Ca in a 1000 nm thick Ga19In17N36 layer doped to 7 × 10¹⁶ cm⁻³ by VASP (HSE06 on PBE+U geometries) → energy level above the valence-band maximum (VBM) 0.5124 eV, Voc 1.28 V, decimal logarithm of the dark-current density Jd -20.8 A/cm²
Ba impurity in GaN by VASP (HSE06 on PBE+U geometries) → energy level above the valence-band maximum (VBM) 1.312 eV, deep-level transient spectroscopy (DLTS) peak temperature 642 K, emitted photon energy hν 1.50 eV, rate coefficient for radiative electron capture 0.0751 10⁻¹³ cm³/s